- Y$_{2}$BiSbO$_{8}$ [Cmmm, #65]: r²SCAN mean Bader charge (Y) 2.28 e, mean Bader charge (Bi) 2.61 e, mean Bader charge (Sb) 3.05 e, mean Bader charge (O) -1.28 e
- ZrI$_{2}$Cl [Ama2, #40]: r2SCAN+D3(BJ) lattice constant a 6.340 Å, lattice constant b 7.298 Å, lattice constant c 12.39 Å
- Hf$_{4}$AlPC$_{2}$ [P$\bar{6}$m2, #187], same cell size and shape as Hf$_{4}$InPC$_{2}$: r²SCAN lowest optical phonon at the zone centre (negative if imaginary) 65.72 cm⁻¹
- PbGa$_{2}$Br$_{8}$ [C2/m, #12]: r2SCAN+rVV10 distance to the next valence band 0.07 eV